{"formula": "As1 Sr1", "sg": "P-62m", "case": "selenium incorporated on the arsenic sublattice, 4h (1/3, 2/3, z) site with z = 0.21, growth conditions minimizing the defect formation energy", "xc": "r2SCAN+rVV10 with HSE06 band edges", "remark": "further charges may be stable", "formation energy with Fermi level at valence band top (charge +1) [eV]": 1.14, "formation energy with Fermi level at valence band top (charge 0) [eV]": 0.91, "formation energy with Fermi level at valence band top (charge -1) [eV]": 1.14}
{"formula": "Cd1 Hg1 Mg2 Se4", "sg": "I-42m", "case": "lithium incorporated on the mercury sublattice, optimal growth conditions for forming the defect", "xc": "r2SCAN+rVV10 with HSE06 band edges", "remark": "further charges may be stable", "formation energy with Fermi level at valence band top (charge +1) [eV]": 1.09, "formation energy with Fermi level at valence band top (charge 0) [eV]": 0.98, "formation energy with Fermi level at valence band top (charge -1) [eV]": 1.35}
{"formula": "Zn3GaAlSe6", "sg": "R3", "case": "Ni on Zn's site, in the growth that favours it most", "xc": "r2SCAN with HSE06 band edges", "formation energy with Fermi level at valence band top (charge +1) [eV]": 0.15, "formation energy with Fermi level at valence band top (charge 0) [eV]": 0.43, "formation energy with Fermi level at valence band top (charge -1) [eV]": 2.25, "formation energy with Fermi level at valence band top (charge -2) [eV]": 5.29}
{"formula": "B2 C2 Mg1", "sg": "Cmce", "case": "samarium incorporated on the magnesium sublattice, Wyckoff position 8f (0, 0.22, 0.49), at the chemical potential limit most favorable to the defect", "xc": "r2SCAN with HSE06 band edges", "formation energy with Fermi level at valence band top (charge +1) [eV]": -0.12, "formation energy with Fermi level at valence band top (charge 0) [eV]": 1.26}
{"formula": "Ca6GaN5", "sg": "P63/mcm", "case": "Li on Ca's site, in the growth that favours it most", "xc": "r2SCAN with HSE06 band edges", "formation energy with Fermi level at valence band top (charge 0) [eV]": 1.84, "formation energy with Fermi level at valence band top (charge -1) [eV]": 2.54}
{"formula": "Li14 O14 Pb3 Rb2", "sg": "Immm", "case": "chromium incorporated on the lithium sublattice, Wyckoff 8l, (x, y, z) = (0, 0.35, 0.27), allowed chemical potentials minimizing the defect's ΔH_f", "xc": "r2SCAN with HSE06 band edges", "remark": "further charges may be stable", "formation energy with Fermi level at valence band top (charge -1) [eV]": 8.61, "formation energy with Fermi level at valence band top (charge -2) [eV]": 11.88, "formation energy with Fermi level at valence band top (charge -3) [eV]": 15.40}
{"formula": "As3 Ga5 Se3", "sg": "Pmm2", "case": "arsenic antisite on the selenium site, Wyckoff site 2h, x = 0.5, y = 0.35, z = 0.28, growth conditions giving the lowest defect formation energy", "xc": "r2SCAN+rVV10 with HSE06 band edges", "remark": "further charges may be stable", "formation energy with Fermi level at valence band top (charge 0) [eV]": 0.78, "formation energy with Fermi level at valence band top (charge -1) [eV]": 1.17}
{"formula": "In2 O5 Ti1", "sg": "Pnma", "case": "nickel incorporated on the indium sublattice, 4c position, (x, y, z) = (0.17, 0.25, 0.74), growth chemical potentials minimizing the defect's E_form", "xc": "r2SCAN with HSE06 band edges", "formation energy with Fermi level at valence band top (charge +1) [eV]": -0.08, "formation energy with Fermi level at valence band top (charge 0) [eV]": 1.33, "formation energy with Fermi level at valence band top (charge -1) [eV]": 3.08, "formation energy with Fermi level at valence band top (charge -2) [eV]": 7.58}
{"formula": "A-type Y2O3", "sg": "P-3m1", "case": "magnesium incorporated on the yttrium sublattice, optimal growth conditions for forming the defect", "xc": "r2SCAN with HSE06 band edges", "remark": "further charges may be stable", "formation energy with Fermi level at valence band top (charge +1) [eV]": 1.54, "formation energy with Fermi level at valence band top (charge 0) [eV]": 1.85, "formation energy with Fermi level at valence band top (charge -1) [eV]": 2.86}
{"formula": "Al1 Cu2 Ga1 O4", "sg": "P-3m1", "case": "copper antisite on the gallium site, optimal growth conditions for forming the defect", "xc": "r2SCAN with HSE06 band edges", "formation energy with Fermi level at valence band top (charge -1) [eV]": 1.77, "formation energy with Fermi level at valence band top (charge -2) [eV]": 4.66}
{"formula": "Al2 Ca1 F2 O8 Sr5", "sg": "Fmm2", "case": "chlorine incorporated on the oxygen sublattice, at (0.14, 0.15, 0.83), Wyckoff 16e, for the growth condition that minimizes the defect's E_f", "xc": "r2SCAN with HSE06 band edges", "formation energy with Fermi level at valence band top (charge +1) [eV]": -1.24}
{"formula": "CaMg(AsO4)F", "sg": "C2/c", "case": "Mn on Mg's site, in the growth that favours it most", "xc": "r2SCAN with HSE06 band edges", "formation energy with Fermi level at valence band top (charge +2) [eV]": -4.65, "formation energy with Fermi level at valence band top (charge +1) [eV]": -2.81, "formation energy with Fermi level at valence band top (charge 0) [eV]": 0.30}
{"formula": "Ba2 C6 Ca1 N6 O6", "sg": "R-3", "case": "calcium monovacancy, chemical potential limit: equilibrium with host decomposition phases", "xc": "r2SCAN with HSE06 band edges", "remark": "further charges may be stable", "formation energy with Fermi level at valence band top (charge -1) [eV]": 7.70, "formation energy with Fermi level at valence band top (charge -2) [eV]": 9.46}
{"formula": "Ga3 O7 P1", "sg": "R3m", "case": "magnesium incorporated on the gallium sublattice, optimal growth conditions for forming the defect", "xc": "r2SCAN with HSE06 band edges", "remark": "further charges may be stable", "formation energy with Fermi level at valence band top (charge 0) [eV]": 1.83, "formation energy with Fermi level at valence band top (charge -1) [eV]": 3.70}
{"formula": "wolframite-type GaTaO4", "case": "gallium antisite on the tantalum site, optimal growth conditions for forming the defect", "xc": "r2SCAN with HSE06 band edges", "remark": "further charges may be stable", "formation energy with Fermi level at valence band top (charge +3) [eV]": 0.20, "formation energy with Fermi level at valence band top (charge +2) [eV]": 1.30, "formation energy with Fermi level at valence band top (charge +1) [eV]": 2.53, "formation energy with Fermi level at valence band top (charge 0) [eV]": 3.72, "formation energy with Fermi level at valence band top (charge -1) [eV]": 4.71, "formation energy with Fermi level at valence band top (charge -2) [eV]": 6.49}
{"formula": "Be1 Cd1 Te2", "sg": "I-42d", "case": "lithium incorporated on the beryllium sublattice, optimal growth conditions for forming the defect", "xc": "r2SCAN+rVV10 with HSE06 band edges", "formation energy with Fermi level at valence band top (charge 0) [eV]": 1.09, "formation energy with Fermi level at valence band top (charge -1) [eV]": 1.19}
{"formula": "Ga2 Ge2 O8 Sr1", "sg": "P2_1/c", "case": "gallium antisite on the germanium site, at (0.06, 0.08, 0.74), Wyckoff 4e, for the growth condition that minimizes the defect's E_f", "xc": "r2SCAN with HSE06 band edges", "formation energy with Fermi level at valence band top (charge +1) [eV]": 1.74, "formation energy with Fermi level at valence band top (charge 0) [eV]": 1.76, "formation energy with Fermi level at valence band top (charge -1) [eV]": 3.82}
{"formula": "half-Heusler VRuSb", "case": "carbon incorporated on the antimony sublattice, optimal growth conditions for forming the defect", "xc": "r2SCAN with HSE06 band edges", "formation energy with Fermi level at valence band top (charge +2) [eV]": 3.35, "formation energy with Fermi level at valence band top (charge -1) [eV]": 6.01}
{"formula": "Be1 Mg1 P4 Sn2", "sg": "I-4", "case": "lithium incorporated on the magnesium sublattice, optimal growth conditions for forming the defect", "xc": "r2SCAN with HSE06 band edges", "formation energy with Fermi level at valence band top (charge 0) [eV]": 1.56, "formation energy with Fermi level at valence band top (charge -1) [eV]": 1.61}
{"formula": "AgCuGa2Te2Se2", "sg": "C2", "case": "Se on Te's site, in the growth that favours it most", "xc": "r2SCAN+rVV10 with HSE06 band edges", "formation energy with Fermi level at valence band top (charge 0) [eV]": 0.00}
{"formula": "Ge2 Se1 Te1", "sg": "Pm", "case": "tellurium antisite on the germanium site, 1b lattice site, (x, y, z) = (0.46, 0.5, 0.47), growth limit where this defect forms most easily", "xc": "r2SCAN+rVV10 with HSE06 band edges", "remark": "further charges may be stable", "formation energy with Fermi level at valence band top (charge +2) [eV]": 1.46, "formation energy with Fermi level at valence band top (charge 0) [eV]": 0.72}
{"formula": "O12 W1 Y6", "sg": "R-3", "case": "nitrogen incorporated on the oxygen sublattice, Wyckoff position 18f (0.04, 0.18, 0.89), at the chemical potential limit most favorable to the defect", "xc": "r2SCAN with HSE06 band edges", "formation energy with Fermi level at valence band top (charge +3) [eV]": -1.41, "formation energy with Fermi level at valence band top (charge +2) [eV]": -0.79, "formation energy with Fermi level at valence band top (charge -1) [eV]": 3.84}
{"formula": "hexagonal GaTe", "sg": "P63/mmc", "case": "interstitial H, in the growth that favours it most", "xc": "r2SCAN+rVV10 with HSE06 band edges", "formation energy with Fermi level at valence band top (charge +1) [eV]": 1.52, "formation energy with Fermi level at valence band top (charge -1) [eV]": 2.04}
{"formula": "O8 Sr2 Zr3", "sg": "C2/m", "case": "nickel incorporated on the zirconium sublattice, Wyckoff site 4h, x = 0, y = 0.26, z = 0.5, growth conditions giving the lowest defect formation energy", "xc": "r2SCAN with HSE06 band edges", "remark": "further charges may be stable", "formation energy with Fermi level at valence band top (charge -3) [eV]": 11.46, "formation energy with Fermi level at valence band top (charge -4) [eV]": 16.93}
{"formula": "CoP3 skutterudite", "case": "silicon incorporated on the phosphorus sublattice, optimal growth conditions for forming the defect", "xc": "r2SCAN with HSE06 band edges", "formation energy with Fermi level at valence band top (charge 0) [eV]": -0.04, "formation energy with Fermi level at valence band top (charge -1) [eV]": -0.03}
{"formula": "Ag1 O4 V1 Zn1", "sg": "I-4", "case": "aluminum incorporated on the zinc sublattice, chemical potential limit: equilibrium with host decomposition phases", "xc": "r2SCAN with HSE06 band edges", "remark": "further charges may be stable", "formation energy with Fermi level at valence band top (charge +1) [eV]": -0.96}
{"formula": "Al1 Na1 O4 Si1", "sg": "Pca2_1", "case": "hydrogen at an interstitial site, optimal growth conditions for forming the defect", "xc": "r2SCAN with HSE06 band edges", "formation energy with Fermi level at valence band top (charge +1) [eV]": -1.86, "formation energy with Fermi level at valence band top (charge 0) [eV]": 3.04, "formation energy with Fermi level at valence band top (charge -1) [eV]": 7.40}
{"formula": "Cu6NbVTe8", "sg": "P-42m", "case": "Nb vacancy, in the growth that favours it most", "xc": "r2SCAN+rVV10 with HSE06 band edges", "remark": "further charges may be stable", "formation energy with Fermi level at valence band top (charge +1) [eV]": 1.40, "formation energy with Fermi level at valence band top (charge 0) [eV]": 1.67, "formation energy with Fermi level at valence band top (charge -1) [eV]": 2.29, "formation energy with Fermi level at valence band top (charge -2) [eV]": 3.28, "formation energy with Fermi level at valence band top (charge -3) [eV]": 5.25}
{"formula": "As2 S2 Se1", "sg": "P2_1/c", "case": "hydrogen at an interstitial site, optimal growth conditions for forming the defect", "xc": "r2SCAN+rVV10 with HSE06 band edges", "formation energy with Fermi level at valence band top (charge +1) [eV]": 0.08, "formation energy with Fermi level at valence band top (charge -1) [eV]": 2.76}
{"formula": "Cu1 In1 S4 Si1", "sg": "I-4", "case": "nitrogen incorporated on the sulfur sublattice, optimal growth conditions for forming the defect", "xc": "r2SCAN with HSE06 band edges", "formation energy with Fermi level at valence band top (charge 0) [eV]": 2.59, "formation energy with Fermi level at valence band top (charge -1) [eV]": 3.72}
{"formula": "wurtzite GaN", "case": "magnesium incorporated on the gallium sublattice, optimal growth conditions for forming the defect", "xc": "r2SCAN with HSE06 band edges", "formation energy with Fermi level at valence band top (charge 0) [eV]": 2.28, "formation energy with Fermi level at valence band top (charge -1) [eV]": 2.42}
{"formula": "In2 Mo1 O10 Te2", "sg": "P2_1/c", "case": "oxygen monovacancy, at (0.39, 0.58, 1.0), Wyckoff 4e, for the growth condition that minimizes the defect's E_f", "xc": "r2SCAN+rVV10 with HSE06 band edges", "remark": "further charges may be stable", "formation energy with Fermi level at valence band top (charge +2) [eV]": -2.99, "formation energy with Fermi level at valence band top (charge +1) [eV]": -1.04}